Simulation summary

HSE06 hybrid DFT predicts that Ca$_{14}$CdZnO$_{16}$ in #123 has a cell volume V of 431.7 Å³ and a number of formula units Z of 1.